First-principles data

Within r2SCAN+rVV10 with HSE06 band edges, the RuAl(110)/LaScO3(001) interface is found to have a Schottky barrier to the conduction band of 2.48 eV.
Within r2SCAN with HSE06 band edges, the CaSi/Si(100) interface (remark: this method failed its lab check) is found to have a Schottky barrier to the conduction band of 0.52 eV and a Schottky barrier to the valence band of 0.60 eV.
InGaSb2(100) [P-4m2] [zincblende (110)] covered by Ca(110) [Fm-3m] was studied in r2SCAN+rVV10 with HSE06 band edges (remark: this method failed a lab check: a barrier's change between two metals on one substrate), where its Schottky barrier to the conduction band equals -0.167 eV and its Schottky barrier to the valence band equals 0.280 eV.
BeO2H2(001) [P212121] covered by TiSi2(010) [Fddd], coincidence cell 3 was studied in r2SCAN+rVV10 with HSE06 band edges (remark: this method failed a lab check: a barrier's change between two metals on one substrate), where its Schottky barrier to the conduction band equals 2.24 eV and its Schottky barrier to the valence band equals 5.36 eV.
InAs(110) [F-43m] covered by Th(110) [Fm-3m] was studied in r2SCAN+rVV10 with HSE06 band edges (remark: this method failed a lab check: a barrier's change between two metals on one substrate), where its Schottky barrier to the conduction band equals -0.277 eV and its Schottky barrier to the valence band equals 0.567 eV.
Within r2SCAN+rVV10 with HSE06 band edges, BeO(0001)A [P63mc] covered by HfW2(111) [Fd-3m] (remark: this method failed a lab check: a barrier's change between two metals on one substrate) is found to have a Schottky barrier to the conduction band of 4.89 eV and a Schottky barrier to the valence band of 4.71 eV.
Pm-3m NiAl(110) on Cmcm CsCuO(100) was studied in r2SCAN+rVV10 with HSE06 band edges (remark: this method failed a lab check: a barrier's change between two metals on one substrate), where its Schottky barrier to the conduction band equals 1.25 eV and its Schottky barrier to the valence band equals 0.93 eV.
Within r2SCAN+rVV10 with HSE06 band edges, Ru(0001) on CaTiO3(100) (orthorhombic perovskite structure) is found to have a Schottky barrier to the conduction band of 0.31 eV.
the C49-TiSi2/Cd2SeTe(110) interface was studied in r2SCAN with HSE06 band edges (remark: this method failed a lab check: a barrier's change between two contacts on one III–V crystal; this method failed a lab check: a barrier's change between two nitrides or other such compounds on Si or Ge), where its Schottky barrier to the conduction band equals -0.05 eV and its Schottky barrier to the valence band equals 1.15 eV.
HfO2(100) [Pca21] covered by Nb3Au(100) [Pm-3n] was studied in r2SCAN+rVV10 with HSE06 band edges (remark: this method failed a lab check: a barrier's change between two metals on one substrate), where its Schottky barrier to the conduction band equals 1.25 eV and its Schottky barrier to the valence band equals 4.79 eV.
Within r2SCAN with HSE06 band edges, the ScNiGa2/In2AsP(001) interface (remark: this method failed its lab check) is found to have a Schottky barrier to the conduction band of 0.02 eV and a Schottky barrier to the valence band of 0.73 eV.
SiN0.19O1.71/4H-SiC was studied in r2SCAN with hybrid band edges (remark: a learned potential made the glass; this method failed a lab check: barrier for electrons), where its ΔEc (SiN0.19O1.71 relative to 4H-SiC) equals 3.14 eV.
CaSc2O4(100) [Pnma] covered by Zr(0001) [P63/mmc] was studied in r2SCAN+rVV10 with HSE06 band edges (remark: this method failed a lab check: a barrier's change between two metals on one substrate), where its Schottky barrier to the conduction band equals 1.29 eV and its Schottky barrier to the valence band equals 3.91 eV.
Within r2SCAN+rVV10 with HSE06 band edges, BaS(100) [Fm-3m] covered by Cu(100) [Fm-3m] (remark: this method failed a lab check: a barrier's change between two metals on one substrate) is found to have a Schottky barrier to the conduction band of 0.469 eV and a Schottky barrier to the valence band of 2.60 eV.